Calculations on orthorhombic antiperovskite Ba3GeO with PBE yield a cell volume of 630.2 Å³, a number of formula units Z of 4 and a volume per atom of 31.51 Å³.
With rev-vdW-DF2, we obtain for ClScSe [Pmmn, No. 59] a cell volume (6 atoms) of 147.6 Å³.
Calculations on BaIn2SnTe4 [P-421c] with r²SCAN+rVV10 yield a cell volume (16 atoms) of 541.0 Å³.
Calculations on Ag3Sc3Se2Te4 [C2/m, No. 12] with PBEsol yield a cell volume (24 atoms) of 568.9 Å³.
With PET-MAD-S 1.6 (machine-learned potential), we obtain for AsBa4Cu4P2Sb [Imm2, No. 44] a cell volume (24 atoms) of 606.4 Å³.
With AM05, we obtain for C2N3Nb4W [P-6m2, No. 187] a cell volume (Z = 1) of 106.3 Å³ and a volume per atom of 10.63 Å³.
With MACE-MPA-0 (machine-learned potential), we obtain for GaN2Sb [P3m1, No. 156] a cell volume of 69.04 Å³ and a number of atoms in the cell of 4.
Calculations on Na3YbCl6 [R3] with r²SCAN+rVV10 yield a cell volume (hexagonal axes, 30 atoms) of 749.4 Å³.
With r2SCAN, we obtain for Co7Ti6 [R-3m, No. 166] (remark: doubtful) a cell volume (hexagonal axes, 39 atoms) of 510.6 Å³ and a volume per atom of 13.09 Å³.
Calculations on Ag6CaGa4 [P-6m2, No. 187] with r2SCAN yield a cell volume (11 atoms) of 205.6 Å³ and a volume per atom of 18.69 Å³.
With HSE06, we obtain for rutile VO2 [P42/mnm] a cell volume of 58.33 Å³, a number of formula units Z of 2 and a volume per atom of 9.722 Å³.
With SCAN, we obtain for Pt (platinum) a cell volume (4 atoms) of 59.17 Å³.
Calculations on Br4Cl2Cs2Ru [I4/mmm, No. 139] with r2SCAN yield a cell volume of 605.9 Å³ and a number of formula units Z of 2.
With PW91, we obtain for CoGa8Lu2 [P4/mmm, No. 123] a cell volume (11 atoms) of 194.0 Å³.
With r2SCAN, we obtain for BaMg6Si2 [C2/m, No. 12] a cell volume (18 atoms) of 445.1 Å³.
Calculations on PbTe5Zn4 [I4/mmm, No. 139] with MACE-MPA-0 (machine-learned potential) yield a cell volume (Z = 2) of 539.5 Å³.
With r2SCAN, we obtain for As2MgPd7Te2 [I4/mmm, No. 139] a cell volume of 457.0 Å³ and a number of atoms in the cell of 24.
Calculations on Ta2MoCN2 [Amm2] with PET-MAD-S 1.6 (machine-learned potential) yield a cell volume of 137.0 Å³, a number of atoms in the cell of 12 and a volume per atom of 11.41 Å³.
Calculations on AgC2V5 [Immm, No. 71] with PBEsol yield a cell volume (Z = 2) of 183.6 Å³ and a volume per atom of 11.47 Å³.
Calculations on Al4GaInP6 [P3m1, No. 156] with GFN1-xTB (tight binding) yield a cell volume (Z = 1) of 268.3 Å³ and a volume per atom of 22.36 Å³.
Calculations on Cl (chlorine) [C2/m, No. 12] with PET-MAD-S 1.6+D3(BJ) (machine-learned potential) yield a cell volume (4 atoms) of 110.7 Å³ and a volume per atom of 27.67 Å³.
Calculations on GaMgSr2 [Fm-3m, No. 225] with r2SCAN yield a cell volume of 515.7 Å³ and a number of formula units Z of 4.
With r2SCAN, we obtain for B3TaW2 [Cmcm, No. 63] a cell volume (Z = 4) of 255.1 Å³.
Calculations on NiPTc [Pnma, No. 62] with r2SCAN yield a cell volume of 141.2 Å³, a number of atoms in the cell of 12 and a volume per atom of 11.77 Å³.
With PET-MAD-S 1.6 (machine-learned potential), we obtain for CHfN2Ti2 [I4/mmm, No. 139] a cell volume (Z = 2) of 127.4 Å³ and a volume per atom of 10.62 Å³.
With MACE-MPA-0 (machine-learned potential), we obtain for GePt2 [P6_3/mmc, No. 194] a cell volume of 93.98 Å³ and a number of atoms in the cell of 6.
Calculations on cubic CaO6Sr2W with r2SCAN yield a cell volume (Z = 4) of 564.0 Å³.
Calculations on CsCl-type AgSc with AM05 yield a cell volume (2 atoms) of 38.89 Å³.
Calculations on Ag5BaGa2 [Immm, No. 71] with PBEsol yield a cell volume of 328.5 Å³, a number of formula units Z of 2 and a volume per atom of 20.53 Å³.
With HSE06, we obtain for CsF2O2Ta [P4/mmm, No. 123] a cell volume of 103.4 Å³ and a number of atoms in the cell of 6.
With MS1, we obtain for cubic boron arsenide a cell volume of 110.2 Å³ and a number of formula units Z of 4.
Calculations on MnOs2 [Cmcm] with r2SCAN yield a cell volume of 162.1 Å³, a number of atoms in the cell of 12 and a volume per atom of 13.51 Å³.